Simulation summary

| crystal | symmetry | case | method | distance from titanium to the furthest atom in its first coordination sphere [Å] | volume change [%] |
|---|---|---|---|---|---|
| Mo3TiSe6Te2 | Imm2, orthorhombic | at 8 GPa | r2SCAN+D3(BJ) | 2.537 | -11.65 |